Computed values

According to DFT (r2SCAN), ZrTa$_2$NbSi$_2$ [Cm] has a unit cell volume of 201.6 Å³ and a number of atoms in the cell of 12. According to DFT (r2SCAN), BeCdSn$_2$P$_4$ [I$\bar{4}$] has a conventional cell volume (Z = 2) of 360.8 Å³.